Simulation summary

Zn2SiSe4 [I-42m]; DFT (r2SCAN); averaged Zn self-IFC 95 N/m; averaged Si self-IFC 247 N/m; averaged Se self-IFC 142 N/m
BaLaTe₂ [R3̄m], (0001) in-plane biaxial strain of +2%; HSEsol+SOC; density of electronic states g(E) within roughly 0.2 eV on either side of the Fermi level 0.424 states/eV per atom; mean Fermi speed 6.091 10⁵ m/s; strain energy per atom 5.316 meV atom⁻¹; mean in-plane stress σ_∥ (positive = tensile) 1.097 GPa
Rb3WI2F6 [C2/m]; r2SCAN+U; total magnetic moment per atom 0.08 μB per atom
Ba₄TiSb₄ [P4₂/nmc], V(Ti); hybrid DFT (HSE06); E(2+/0) - E_VBM 0.32 eV; E_CBM - E(2+/0) 0.76 eV; E(0/2-) - E_VBM 0.77 eV; E_CBM - E(0/2-) 0.32 eV; E(2-/4-) - E_VBM 0.92 eV; E_CBM - E(2-/4-) 0.17 eV
CoGaSe₃ [Cmc2₁]; r2SCAN+rVV10; computed bandgap energy 0.89 eV
Sr2CaSi2 [Immm]; DFT (r2SCAN); Sr 4d PDOS at E_F (states/eV/Sr atom) 0.088; Ca 3d PDOS at E_F (states/eV/Ca atom) 0.093; Si 3p PDOS at E_F (states/eV/Si atom) 0.14
NbSb₃O₈ [Pc]; DFT (r2SCAN); root-mean-square displacement of Nb along one axis at 0 K 0.032 angstrom; root-mean-square displacement of Sb along one axis at 0 K 0.034 angstrom; root-mean-square displacement of O along one axis at 0 K 0.057 angstrom
NaBi₂Cl₇ [P1̄]; r2SCAN+rVV10; Bi 6s electron count per atom (filled states) 2.0; Bi 6s-band center vs. VBM (occupied states) -8.73 eV; Bi 6p electron count per atom (filled states) 1.8; Cl 3p electron count per atom (filled states) 5.5; Cl 3p-band center vs. VBM (occupied states) -1.51 eV
CaNi₂Sb₂ [C2/m]; DFT (r2SCAN); interband part of Im ε(ω) at a photon energy of 3 eV 11; interband part of Im ε(ω) at a photon energy of 5 eV 7.0
Pt3Zn7 [C2/m]; DFT (r2SCAN); minimum Pt–Zn interatomic distance 2.62 angstrom; minimum Zn–Zn interatomic distance 2.67 angstrom
CaZn₃Al₂ [P6/mmm]; DFT (r2SCAN); Zn 3d electron count per atom (filled states) 9.9; normalized first moment of the occupied Zn 3d projected density of states about E_F -8.11 eV; Al 3p electron count per atom (filled states) 3.1; normalized first moment of the occupied Al 3p projected density of states about E_F -3.89 eV
SrSnS₂ [P2₁/c], electrons; r2SCAN + SOC; thermopower at 300 K for a doping level of 1e+18 cm⁻³ -463 μV K⁻¹; thermopower at 300 K for a doping level of 1e+19 cm⁻³ -270 μV K⁻¹; thermopower at 300 K for a doping level of 1e+20 cm⁻³ -113 μV K⁻¹; thermopower at 300 K for a doping level of 1e+21 cm⁻³ -30 μV K⁻¹
SnGeSe₃ [P2₁/c]; HISS; computed minimum direct energy gap 1.972 eV; reciprocal of the direction-averaged inverse hole effective mass 0.707 m_e
Ba4YZn5 [P4/mmm]; DFT (r2SCAN); lightness in the CIE L*a*b* color space 78; a* (CIELAB colour) 2; colour coordinate b* -7; colour coordinate C* (CIELAB) 7
Ca2NpO5 [C2/c]; hybrid DFT (HSE06); computed bandgap energy 3.83 eV
Mg₂Au₄SeS₇ [P1]; optPBE-vdW (remark: doubtful: it includes the strain energy of another functional's geometry); excess enthalpy over a mechanical mixture of I41/a MgAu₂Se₄ and I41/a MgAu₂S₄ 0.867 meV atom⁻¹